Calculated properties

Compound, Space group, Functional, Remark, Result
Au15AgSn4, P4/mmm, PET-OMat-S (machine-learned potential), -, unit cell volume (20 atoms) 387.0 Å³
C5H7S2Cl, P21/m, r2SCAN+D4, -, unit cell volume 343.8 Å³; number of atoms in the cell 30
TiHfNbC3, Imm2, r2SCAN, -, unit cell volume 135.6 Å³; number of atoms in the cell 12
SrScAgTe3, Cmcm, PBEsol, -, unit cell volume (Z = 4) 668.4 Å³
Nb4Cu3, P6/mmm, HSE06, -, unit cell volume 106.6 Å³; number of atoms in the cell 7
Nb2IrAl3, P63/mmc, PBEsol, -, unit cell volume (Z = 2) 183.1 Å³
Cd5SeTe4, I4/mmm, PBEsol, -, unit cell volume 524.3 Å³; number of atoms in the cell 20; volume per atom 26.22 Å³
ScAlO3, R32, PBEsol, -, unit cell volume (hexagonal axes) 301.2 Å³; number of atoms in the cell 30
Sn2SSe3, P3m1, LDA, -, unit cell volume 143.0 Å³; number of formula units Z 1
Au2ZnSiO4, I-4, SevenNet-l3i5 (machine-learned potential), -, unit cell volume 222.1 Å³; number of formula units Z 2
TaAg, P4/nmm, LAK, -, unit cell volume (4 atoms) 75.75 Å³
Cu3Ge, Pm-3m, PET-OMat-S (machine-learned potential), -, unit cell volume (4 atoms) 51.15 Å³
LaTe2, P-3m1, vdW-DF3-opt2, -, unit cell volume (3 atoms) 116.7 Å³
ZrNiAg2, Cmcm, r2SCAN, -, unit cell volume 271.4 Å³; number of formula units Z 4
Mg2NiCo2Se5, P-4m2, r2SCAN, -, unit cell volume 458.4 Å³; number of atoms in the cell 20
SrMg2Au2Al2, R-3m, optB88-vdW, -, unit cell volume (hexagonal axes) 473.4 Å³; number of formula units Z 3
Cd5Hg5S2Se8, Cm, Stillinger-Weber (force field), -, unit cell volume 1092 Å³; number of atoms in the cell 40
zinc blende CdS, -, r2SCAN+rVV10, -, unit cell volume (8 atoms) 200.2 Å³
Ti2SiN, P63/mmc, PET-MAD-S 1.6 (machine-learned potential), -, unit cell volume (8 atoms) 99.22 Å³; volume per atom 12.40 Å³
CoIr2Si6, Immm, PBEsol, -, unit cell volume 256.7 Å³; number of formula units Z 2
CdZnO2, P3m1, PET-OMat-S (machine-learned potential), -, unit cell volume 58.51 Å³; number of formula units Z 1
NbFeAs, P-62m, PET-OMat-S (machine-learned potential), not the ground state, unit cell volume 128.9 Å³; number of atoms in the cell 9
PbSi5, Imm2, SCAN+rVV10, -, unit cell volume 268.3 Å³; number of atoms in the cell 12
C16H24Cl2N2O4, P-1, r2SCAN+D3(BJ)-ATM, -, unit cell volume (Z = 1) 410.9 Å³